Ba2GdSbO6 in Fm-3m by DFT (r2SCAN) => lowest zone-centre optic mode frequency (negative when imaginary) -59.63 cm-1
pyrite-type SiO2, at 3 GPa by hybrid DFT (HSE06) => lowest zone-centre optic mode frequency (negative when imaginary) 346.3 cm-1
Be2Ge2P3Bi in C2 by DFT (PBEsol) => lowest zone-centre optic mode frequency (negative when imaginary) 86.27 cm-1
trigonal Cd5ZnSTe5 in P3m1, #156 by DFT (r2SCAN) => lowest zone-centre optic mode frequency (negative when imaginary) 19.25 cm-1, average lattice thermal conductivity at 300 K 3.351 W/m-K, κL (⊥ c, 300 K) 3.662 W/m-K, κl,avg (300 K, no isotope scattering) 3.392 W/m-K
YScZn2Ga2 in P-3m1 by PET-OMAD-S (machine-learned potential) => lowest zone-centre optic mode frequency (negative when imaginary) -68.68 cm-1
Cs2NaInCl6 in Fm-3m, on the lattice of Cs2AgInCl6 by hybrid DFT (HSE06) => lowest zone-centre optic mode frequency (negative when imaginary) 31.12 cm-1
trigonal Y2In3Ga3P8 in P3m1, #156 by DFT (PBEsol) => lowest zone-centre optic mode frequency (negative when imaginary) -35.93 cm-1
trigonal TiSn3C4 in P3m1, #156 by DFT (PBEsol) => lowest zone-centre optic mode frequency (negative when imaginary) 70.67 cm-1, mean electronic dielectric constant ε∞ 11.10, κL (⊥ c, 300 K) 93.18 W/m-K, isotropically averaged refractive index n(λ → ∞) 3.331
Pt2CdGa2 in P-3m1 by DFT (r2SCAN) => lowest zone-centre optic mode frequency (negative when imaginary) 77.24 cm-1
tetragonal TiVCN in P4mm, #99 by DFT (PBEsol) => lowest zone-centre optic mode frequency (negative when imaginary) 183.9 cm-1
tetragonal Pd5Cu in P4/mmm, #123 by DFT (PBEsol) => lowest zone-centre optic mode frequency (negative when imaginary) 76.26 cm-1
cubic K2NaIrH6 in Fm-3m, #225, -0.8% biaxial strain in the (110) plane by DFT (PBEsol) => lowest zone-centre optic mode frequency (negative when imaginary) 123.9 cm-1, mean electronic dielectric constant ε∞ 3.547, isotropically averaged refractive index n(λ → ∞) 1.883